DFT results

ZrNi4Sb (space group F-43m, #216) | r2SCAN | volume of the conventional unit cell 326.2 Å³ | number of formula units Z 4
MgHg3STe3 (space group R3m, #160) | LDA | volume of the conventional unit cell (hexagonal axes) 756.0 Å³ | number of formula units Z 3
CsAs4O6F (space group P6/mmm, #191) | vdW-DF3-opt2 | volume of the conventional unit cell 226.3 Å³ | number of formula units Z 1
Ta4Ir5Al (space group P2/m, #10) | r2SCAN | volume of the conventional unit cell 309.2 Å³ | number of atoms in the cell 20 | volume per atom 15.46 Å³
TiNb2O4 (space group P-1, #2) | r²SCAN+U | volume of the conventional unit cell 343.6 Å³ | number of formula units Z 4
MnFeCrS4 (space group Imma, #74) | r2SCAN | volume of the conventional unit cell (Z = 4) 514.9 Å³
Rb2KVCl5 (space group P4/mmm) | PBEsol | volume of the conventional unit cell 256.3 Å³ | number of formula units Z 1
trinickel disulfide (space group R32, #155) | PBEsol | volume of the conventional unit cell (hexagonal axes, 15 atoms) 192.7 Å³
LiLa2Ge6 (space group Amm2) | r2SCAN | volume of the conventional unit cell 388.3 Å³ | number of atoms in the cell 18 | volume per atom 21.57 Å³
RuWPtAl (space group F-43m, #216) | r2SCAN | volume of the conventional unit cell 237.0 Å³ | number of formula units Z 4
SrCu4P2 (space group R-3m, #166) | PET-OMat-S (machine-learned potential) | volume of the conventional unit cell (hexagonal axes, Z = 3) 332.3 Å³ | volume per atom 15.82 Å³
YScGaN3 (space group Imm2, #44) | PET-OMat-S+D3(BJ) (machine-learned potential) | volume of the conventional unit cell 142.5 Å³ | number of formula units Z 2 | volume per atom 11.87 Å³
LiNiSn (space group P4/nmm, #129) | r2SCAN | volume of the conventional unit cell 107.5 Å³ | number of formula units Z 2
ordered Mg0.5Zn0.5 (space group P63/mmc, #194) | r2SCAN | volume of the conventional unit cell 211.1 Å³ | number of atoms in the cell 12
AlB2-type molybdenum diboride | PBE | volume of the conventional unit cell (3 atoms) 26.37 Å³
NbMoWReSe8 (space group Pmm2, #25) | rVV10 | volume of the conventional unit cell (12 atoms) 257.1 Å³ | volume per atom 21.43 Å³